Calculated properties

formula  symmetry  functional  remark  result
C8H9NO6  Pc  r²SCAN+rVV10  -  volume of the conventional unit cell (48 atoms) 425.3 Å³; volume per atom 8.860 Å³
LuSc3N4  P4/mmm  DFT-PBEsol  -  volume of the conventional unit cell (Z = 1) 93.41 Å³
Ti3InN  Pm-3m  MS-B86bl  -  volume of the conventional unit cell (5 atoms) 73.73 Å³
TaNbRh6  P4/mmm  PET-OMAD-S (machine-learned potential)  -  volume of the conventional unit cell (8 atoms) 113.6 Å³
beta-platinum(IV) oxide  Pnnm  DFT-PBE  -  volume of the conventional unit cell 66.44 Å³; number of atoms in the cell 6
Ba2TaTiO6  Fm-3m  MACE-MPA-0 (machine-learned potential)  -  volume of the conventional unit cell (Z = 4) 550.2 Å³; volume per atom 13.76 Å³
V2MoO8  Cmm2  r²SCAN+rVV10  -  volume of the conventional unit cell (Z = 2) 283.1 Å³; volume per atom 12.87 Å³
LaBi2O4I  P4/mmm  HSE06+D3  -  volume of the conventional unit cell 148.2 Å³; number of atoms in the cell 8
Nb2CN  Cmc2_1  BLYP  -  volume of the conventional unit cell (16 atoms) 189.8 Å³
KInO2  P-3m1  DFT (LDA)  -  volume of the conventional unit cell 56.52 Å³; number of formula units Z 1
CuInSiTe4  I-4  DFT-HSE06  -  volume of the conventional unit cell (14 atoms) 446.2 Å³; volume per atom 31.87 Å³
TiW3  Fm-3m  DFT-r2SCAN  -  volume of the conventional unit cell (Z = 4) 252.3 Å³
LaFeIrGe2  I-4m2  DFT-r2SCAN  -  volume of the conventional unit cell 186.2 Å³; number of formula units Z 2; volume per atom 18.62 Å³
LiMg7Si3P  R3m  DFT-r2SCAN  -  volume of the conventional unit cell (hexagonal axes, Z = 3) 739.4 Å³
K2AgAuS2  C2/m  DFT-HSE06  -  volume of the conventional unit cell 336.8 Å³; number of atoms in the cell 12
MgHg4TeSe4  I-4  r²SCAN+rVV10  -  volume of the conventional unit cell 588.0 Å³; number of formula units Z 2; volume per atom 29.40 Å³
Hg4SeS3  P-43m  Stillinger-Weber (force field)  -  volume of the conventional unit cell 206.7 Å³; number of atoms in the cell 8; volume per atom 25.83 Å³
MnAl3Ge  Pmm2  DFT-r2SCAN  -  volume of the conventional unit cell (20 atoms) 333.2 Å³
SnGe3S2Se2  R3m  DFT-r2SCAN  doubtful: it relaxed to a cell whose proportions differ from the given one's by over 8%  volume of the conventional unit cell (hexagonal axes) 569.7 Å³; number of formula units Z 3
Li4Ni3F12  P-1  r²SCAN+U  -  volume of the conventional unit cell (19 atoms) 184.9 Å³; volume per atom 9.730 Å³
Li2TiMoO6  P4/mmm  vdW-DF  -  volume of the conventional unit cell (Z = 1) 118.1 Å³
Li2Ag  P6/mmm  DFT-r2SCAN  -  volume of the conventional unit cell (3 atoms) 48.36 Å³
YCu2Sn  Fm-3m  vdW-DF2  -  volume of the conventional unit cell 317.9 Å³; number of formula units Z 4
ScV2Ga4  I4/mmm  SG4  -  volume of the conventional unit cell (14 atoms) 211.5 Å³; volume per atom 15.11 Å³
TaVO5  P2/m  DFT-PBE  -  volume of the conventional unit cell 219.8 Å³; number of formula units Z 2
Na2BrCl  Cmmm  DFT-r2SCAN  -  volume of the conventional unit cell 533.2 Å³; number of atoms in the cell 16
BaY7Mo8F48  R-3  DFT-r2SCAN  -  volume of the conventional unit cell (hexagonal axes, 192 atoms) 3396 Å³
CdHg3ZnTe5  R3m  SCAN+rVV10  doubtful: the cell isn't fully relaxed  volume of the conventional unit cell (hexagonal axes) 981.4 Å³; number of atoms in the cell 30
Pb4HfZrTi2O12  I4mm  SevenNet-l3i5 (machine-learned potential)  -  volume of the conventional unit cell 565.8 Å³; number of formula units Z 2
AgAsO3  C2/m  DFT-r2SCAN  -  volume of the conventional unit cell 243.7 Å³; number of formula units Z 4
niobium dioxide  I4_1/amd  DFT-r2SCAN  -  volume of the conventional unit cell (Z = 4) 141.8 Å³
RbNaPb2Sb2  P3m1  PET-OMat-S (machine-learned potential)  -  volume of the conventional unit cell 228.9 Å³; number of formula units Z 1